[HSE06+D3] As2O3 [Pna21]: calculated minimum vertical gap between the valence and conduction bands = 5.32 eV, theoretical density = 4.13 g/cm³, energy above the lowest-energy combination of other phases = 11 meV per atom; vs measured: As2O3 (cubic, Fd-3m): density = 3.874 g/cm³; As2O3 (monoclinic, P21/c): band gap = 4.0 eV
[HSE06 hybrid DFT] TiVO4 [P1]: calculated minimum vertical gap between the valence and conduction bands = 2.25 eV
[r²SCAN+U] NiFe3Cr2(PO4)6 [P1]: calculated minimum vertical gap between the valence and conduction bands = 0.32 eV
[HSE06 hybrid DFT] ordered GeTe0.5S0.5 [No. 186]: calculated minimum vertical gap between the valence and conduction bands = 1.36 eV, calculated energy gap including spin-orbit interaction = 0.72 eV
[HSE06 hybrid DFT] Nb2S9 [No. 2]: calculated minimum vertical gap between the valence and conduction bands = 2.08 eV, calculated energy gap including spin-orbit interaction = 2.04 eV
[HSE06 hybrid DFT] NaPuSiS4 [No. 2]: calculated minimum vertical gap between the valence and conduction bands = 2.87 eV
[HSE06 hybrid DFT] ordered Cs0.4K0.6H [No. 12]: calculated minimum vertical gap between the valence and conduction bands = 3.90 eV, calculated energy gap including spin-orbit interaction = 3.90 eV
[HSE06 hybrid DFT] Cs3RbTl2H6 [P-3m1]: calculated minimum vertical gap between the valence and conduction bands = 2.51 eV, calculated energy gap including spin-orbit interaction = 2.05 eV, calculated spin-orbit-corrected direct band-gap energy = 2.32 eV
[HSE06 hybrid DFT] MgCoF6 [No. 148]: calculated minimum vertical gap between the valence and conduction bands = 3.71 eV
[LAK] rock-salt manganese monoxide, r2SCAN+U relaxed structure: calculated minimum vertical gap between the valence and conduction bands = 2.56 eV
[r²SCAN+rVV10] K2CaNpTe4 [No. 10]: calculated minimum vertical gap between the valence and conduction bands = 0.82 eV, calculated energy gap including spin-orbit interaction = 0.70 eV
[HSE06 hybrid DFT] V2O3(OH)2 [No. 12]: calculated minimum vertical gap between the valence and conduction bands = 2.54 eV
[HSE06 hybrid DFT] double perovskite Ca2CoWO6: calculated minimum vertical gap between the valence and conduction bands = 3.67 eV, calculated energy gap including spin-orbit interaction = 3.50 eV
[HSE06 hybrid DFT] Ba2BiAmO6 [No. 12]: calculated minimum vertical gap between the valence and conduction bands = 1.59 eV
[r²SCAN+rVV10] Cs3TlSe3 [No. 12]: calculated minimum vertical gap between the valence and conduction bands = 1.94 eV, calculated energy gap including spin-orbit interaction = 1.85 eV
[HSE06 hybrid DFT] Cs2CuScBr6 [Fm-3m]: calculated minimum vertical gap between the valence and conduction bands = 3.62 eV, calculated energy gap including spin-orbit interaction = 3.45 eV